First-principles data

[r²SCAN] MnSnSb [Fmmm], (001) surface, ending in half a plane of Sn over Sb: work function φ = 4.34 eV
[r²SCAN] Na2CePuS4 [P2/m]: effective electron mass at 11° to the c direction = 13 m_0, electron effective mass along b = 16 m_0, conduction-band effective mass 11° off the bc-plane normal = 34 m_0
[r²SCAN + spin-orbit coupling] lanarkite (monobasic lead sulfate), holes in the valence band: S at carrier concentration 1e+18 cm⁻³ and T = 600 K = 777 μV K⁻¹, S at carrier concentration 1e+19 cm⁻³ and T = 600 K = 578 μV K⁻¹, S at carrier concentration 1e+20 cm⁻³ and T = 600 K = 380 μV K⁻¹, S at carrier concentration 1e+21 cm⁻³ and T = 600 K = 184 μV K⁻¹
[PET-MAD-S 1.6 (machine-learned potential)] Al₃AsSb₂ [P6₃mc]: heat of formation = -0.33 eV atom⁻¹
[r²SCAN+rVV10] Sr₆Bi₂PSe [P2₁/c]: selenium electric field gradient (V_zz) = -4.65 ×10²¹ V/m², η of the EFG at Se = 0.85
[r²SCAN+D3(BJ)] Ge2H2Cl4 [P21/c]: atomic volume = 23.5 Å^3/atom
[HSE] NaLi2MoF6 [R-3], +3% uniaxial strain along [0001]: net magnetic moment μ = 0.30 μB per atom
[HSE06 + spin-orbit coupling] Hg₃BeS₄ [I-42m], holes in the valence band: highest power factor normalised by the relaxation time at room temperature = 17 ×10¹⁰ W/(m K² s), highest power factor normalised by the relaxation time at 600 K = 50 ×10¹⁰ W/(m K² s), highest power factor normalised by the relaxation time at 900 K = 76 ×10¹⁰ W/(m K² s)
[r²SCAN+rVV10] fcc Al(100)/rhombohedral ZnSnO₃(11-20) (remark: this method failed a lab check: work of separation): work of separation per unit area = 2.70 J m-2
[r²SCAN] Ti2RhPd [P4/mmm]: titanium electric field gradient (V_zz) = 0.03 ×10²¹ V/m², rhodium electric field gradient (V_zz) = 3.92 ×10²¹ V/m², η of the EFG at Rh = 0.00, palladium electric field gradient (V_zz) = 0.36 ×10²¹ V/m², η of the EFG at Pd = 0.00, Pd NQCC (absolute value) = 5.81 MHz
[r²SCAN+U] LiFe3O4 [P-1]: ⟨V_Bader⟩(Li) = 2.9 Å^3, ⟨V_Bader⟩(Fe) = 8.5 Å^3, ⟨V_Bader⟩(O) = 11.9 Å^3
[r²SCAN] V4Fe5Zn [P4/mmm]: atomic volume = 12.6 Å^3/atom